First-principles data

Compound	Symmetry	System	Theory	Remark	Result
Cu4Dy4Rb2S9	C2/m, #12	-	DFT-HSE06	4f levels left out	calculated electronic band gap 1.83 eV
AgBiSe2 (silver bismuth selenide)	P-3m1, #164	-	r²SCAN+rVV10	-	normalized first moment of the occupied Se 4p projected density of states about the VBM -2.81 eV
ZnGeAs2 (zinc germanium arsenide)	R3m, #160	-	DFT-r2SCAN	-	wavelength of the dip in reflectivity 690 nm; minimum reflectance of the dip 31 %
Ta2Si (ditantalum silicide)	I4/mcm, #140	+2.4% axial strain in the [100] direction	OFR2	-	density of states N(E) averaged over approximately EF ± 0.2 eV 0.540 states/eV per atom; ΔE vs. the undeformed cell 6.483 meV atom⁻¹; σ (uniaxial, tension positive) 5.649 GPa
LiHF	C2/m, #12	-	RPA@r²SCAN	doubtful: it includes the strain energy of another functional's geometry	ΔEf -2.05 eV/atom
MnAg2Au	I4/mmm	-	DFT-r2SCAN	-	C11 139 GPa; C12 114 GPa; C13 93.6 GPa; C33 142 GPa; C44 48.7 GPa; C66 69.3 GPa
Hg2Pb2AsP2Sb	C2	-	HSE03	-	calculated electronic band gap 0.00 eV
K2HfSi3O9	P63/m	-	r²SCAN shifted to the HSE06 gap	-	refractive index at 589 nm (E ⊥ c) 1.63; refractive index at 589 nm for light polarized along c 1.65
CmPt2	Fd-3m, #227	-	DFT-r2SCAN	-	CIE L* 79; a* 5; b* value -3; chroma in the CIE L*a*b* colour space 6
cristobalite-type boron phosphate	I-4, #82	carbon on the oxygen site	r²SCAN with HSE06 band edges	-	zero-phonon transition energy for hole capture by the q = -1 defect 5.45 eV; lattice reorganization energy λ (h⁺ capture, initial q = -1) 1.26 eV; average phonon energy ⟨ħω⟩ for hole trapping at a defect of charge -1 108 meV; S (Huang–Rhys, lower bound) for h⁺ capture at q = -1 11.7; emission peak energy for radiative hole capture in charge state -1 4.19 eV
C12H10N2S2Sn	P-1, #2	-	r²SCAN+rVV10	-	hole mass mh at 4 degrees from [10−1] 3.4 m₀; mh* (25° from b*) 10 m₀
Bi2MnS4	C2/m, #12	neutral missing bismuth atom (6-fold site), supercell of 28 atoms	r²SCAN50	not the ground state	calculated energy separation between the highest filled and lowest empty states 1.567 eV; net spin magnetisation per cell 17 Bohr magnetons; largest local spin magnetic moment μ_spin 4.641 Bohr magnetons